Simulation summary

crystal & symmetry & expt. & method & result \\
\hline
Ba₂Si₃O₈ & P2₁ & Ba2Si3O8 (orthorhombic): refractive index 1.625 (single crystal, at 589 nm, middle principal value) & r2SCAN & ε_inf 2.68; ionic contribution to the dielectric constant 5.65; index of refraction (n) 1.64; optical anisotropy Δn 0.025; reflectivity below the band gap 0.059; electronic polarizability 17.5 Å³ per formula unit \\
Nb₆Pd₅Au & Immm & - & r2SCAN & ⟨V_Bader⟩(Nb) 14.5 Å³; ⟨V_Bader⟩(Pd) 17.7 Å³; ⟨V_Bader⟩(Au) 20.0 Å³ \\
Mg₃Ag & Pmmn & - & r2SCAN & bare conduction-electron plasma energy Ep 7.12 eV; lowest plasmon energy 10.91 eV; localised surface plasmon Q factor (−ε1/ε2) for 633 nm light 1.3; absorptance averaged over the solar spectrum in the opaque limit 20 %; visible transmittance T_vis at a film thickness of 10 nm 18 %; hyperbolic window width 0.00 eV \\
Sc₄Pt₃Ge & R-3m & - & r2SCAN & shear modulus of elasticity 35.3 GPa; Young modulus 97.4 GPa; ν 0.38; volumetric mass density 9.66 g/cm^3; B 133 GPa; elastic anisotropy index Aᵁ 1.0 \\